Computed values

We ran r2SCAN+rVV10 and r2SCAN on In2TeS5 (P1) and found that its electron–LO-phonon coupling constant αe is 2.45, its electron polaron binding energy is 59 meV, its polaronic electron mass is 1.8 m_e and its average LO phonon energy is 24 meV.
When CaAu6Zn3 (P1) is calculated with r2SCAN meta-GGA, the product of resistivity and electron mean free path along the least favourable axis is 17.2 ×10⁻¹⁶ Ω m².
When PdAgAu4 (P-1) is calculated with r2SCAN meta-GGA, the product of resistivity and electron mean free path along the least favourable axis is 11.6 ×10⁻¹⁶ Ω m².
We ran PET-OMat-S (machine-learned potential) on Zr2V3Cu (R-3m) and found that its volume is 16.2 A^3/atom.
We ran r2SCAN meta-GGA on LiPd2AgH2 (Cmmm) and found that its magnitude of CQ(H) is 0.0095 MHz and its position of the highest-frequency peak in the hydrogen NQR spectrum is 0.0071 MHz.
We ran r2SCAN meta-GGA on Mg2Pd6BP (P-1) and found that its ε2 at 3 eV excluding the intraband (Drude) term is 12 and its ε2 at 5 eV excluding the intraband (Drude) term is 5.6.
When the (100) facet of Y2HfRh2 (P4/mbm) (film 10.4 angstroms in thickness) is calculated with DFT (PBEsol), the surface formation energy is 1.90 J/m².
When BaInCr2O8 (P-3) is calculated with r2SCAN+U (remark: has imaginary modes; may be too low, without LO-TO splitting), the largest phonon frequency in the Brillouin zone is 974 cm^-1.
We ran WC on MgSiB4 (P6/mmm) and found that its density of electronic states g(E) within roughly 0.2 eV on either side of the Fermi level is 0.156 states/eV per atom.
When conduction electrons in Mg3SeS2 (Cc) is calculated with HSE06 + spin-orbit coupling, the maximum power factor divided by relaxation time at room temperature with a Seebeck coefficient magnitude of at least 100 μV/K is 2.0 ×10¹⁰ W/(m K² s), the maximum power factor divided by relaxation time at 600 K with a Seebeck coefficient magnitude of at least 100 μV/K is 6.1 ×10¹⁰ W/(m K² s) and the maximum power factor divided by relaxation time at 900 K with a Seebeck coefficient magnitude of at least 100 μV/K is 32 ×10¹⁰ W/(m K² s).
We ran r2SCAN+rVV10 on trigonal SrMg2Sb2(0001) covered by cubic AlAs(110) and found that its work of separation W_sep is 0.77 J/m², its shortest distance across the interface is 2.54 Å and its interfacial dipole is 1.09 eV.
We ran r2SCAN meta-GGA on Sr2CuGaO3S (P4/nmm) and found that its static dielectric constant κ is 15.1.
We ran rVV10 on a nanosheet of BiSb2GaSe6 (Cm) (number of layers: 3) and found that its cleaving energy is 0.41 J/m².
We ran r2SCAN meta-GGA on CaMg2In5 (I4/mmm) and found that its real part of the dielectric constant at a wavelength of 633 nm is -29 and its Im(ε) at 633 nm is 20.
When Rh5RuAl6 (Cmmm) is calculated with DFT-LDA, the volume is 12.9 A^3/atom.
When LiY3GeS7 (P63) is calculated with r2SCAN meta-GGA, the effective hole mass parallel to the ab plane is 1.5 m_e and the effective hole mass along the crystallographic c axis is 5.1 m_e.